Calculated properties

Calculations on TiZrGe2 (Pmn2_1) with DFT-PBE yield a unit-cell volume of 141.0 Å³ and a number of formula units Z of 2.
With LDA+U, we obtain for molybdic oxide (P6/mmm) a volume of the unit cell of 174.9 Å³ and a number of formula units Z of 3.
Calculations on Ni3Co6V2Ta (R-3m) with DFT-PBEsol yield a unit cell volume (hexagonal axes, Z = 3) of 394.3 Å³.
Calculations on Ra2InTaO6 (Fm-3m) with DFT (r2SCAN) yield a conventional cell volume of 591.6 Å³ and a number of atoms in the cell of 40.